First-principles data

## AuCu2Zn(100) slab (I4/mmm, tetragonal), 7.5 Å thick film
HSE results
remark: doubtful: it includes the strain energy of another functional's geometry
E_surf: 1.2 J/m^2